Crystal	Space group	Theory	Energy above the ground-state hull [meV per atom]	Cohesive energy [eV atom⁻¹]	Density of states at the Fermi energy [per eV per atom]	Bare Sommerfeld coefficient [mJ/(mol K²)]	ρ_calc [g/cm³]
lanthanum iron carbide (La₂Fe₂C₃)	#12	DFT (r2SCAN)	119	5.83	0.39	6.37	6.79